DFT results

intermetallic Sc₂MnNi₂Sn (P3̄m1) / r2SCAN / net magnetic moment: 0.7 μB per atom
cesium thallium gallium oxide Cs₂TlGaO₄ (I4̄) / r2SCAN+rVV10 / net magnetic moment: 0.0 μB per atom
normal spinel Ga₂CuO₄ / HLE17 / net magnetic moment: 0.1 μB per atom
barium cobalt tantalum oxide BaCoTaO₅ (C2/c) / N12 / net magnetic moment: 0.5 μB per atom
GaMo4Te4Se4 (F-43m) / r2SCAN / net magnetic moment: 0.1 μB per atom
AlN₉ (I4̄) / r2SCAN / net magnetic moment: 0.0 μB per atom
calcium bismuth oxide Ca₃Bi₄O₁₂ (Im3̄m) / r2SCAN / net magnetic moment: 0.0 μB per atom
radium americium tin oxide Ra₂AmSnO₆ (Fm3̄m) / r2SCAN / net magnetic moment: 0.5 μB per atom
intermetallic Sc₃CoPd₂ (P4/mmm) / r2SCAN / net magnetic moment: 0.0 μB per atom
potassium actinium protactinium selenide K₄Ac₃PaSe₈ (R3̄m) / r2SCAN+rVV10 / net magnetic moment: 0.0 μB per atom
cesium actinium uranium selenide Cs₃Ac₃USe₈ (R3̄m) / r2SCAN+rVV10 / net magnetic moment: 0.0 μB per atom
intermetallic Ti₃RuZn₂, (101)-oriented film, parent-cubic {310} orientation, thickness of about 9 Å, with replacement of the outermost titanium by hafnium / WC / net magnetic moment: 0.1 μB per atom
Co2Si (P-62m), on the lattice of Pd2Si / LDA / net magnetic moment: 0.7 μB per atom
intermetallic Ba₅Pd₂Sn (I4/mcm) / r2SCAN / net magnetic moment: 0.1 μB per atom
manganese titanium telluride MnTiTe₂ (P6̄m2) / r2SCAN / net magnetic moment: 0.0 μB per atom
chalcopyrite AgTlTe₂ / r2SCAN+rVV10 / net magnetic moment: 0.0 μB per atom